Simulation summary

crystal  space group  functional  average energy of a set of vacancies [eV]
hexagonal La1 Pt1 Sn1  P-62m, No. 189  DFT (r2SCAN)  1.18
orthorhombic Fe1 Nb8  Fmmm, No. 69  DFT (r2SCAN)  2.35
orthorhombic Al1 Mn1 Ta1  Cmcm, No. 63  DFT (r2SCAN)  2.58
ScNi2Al  Fm-3m  DFT (r2SCAN)  0.66
Ni3RhSi4  Pm  DFT (r2SCAN)  1.55
CaNi2Cu3  P6/mmm  DFT (r2SCAN)  1.47
rhombohedral Fe3 Mn3 Si2  R3m, No. 160  DFT (r2SCAN)  0.67